DFT results

Formula & Symmetry & Theory & Cs 5p orbital occupancy per atom & Centre of gravity of the occupied Cs 5p states with respect to the top of the valence band [eV] & Rb 4p orbital occupancy per atom & Centre of gravity of the occupied Rb 4p states with respect to the top of the valence band [eV] & H 1s orbital occupancy per atom & Centre of gravity of the occupied H 1s states with respect to the top of the valence band [eV] \\
\hline
tetragonal Cs3RbH4 & I4/mmm & r2SCAN+rVV10 & 6.0 & -8.38 & 6.0 & -11.01 & 1.6 & -0.69 \\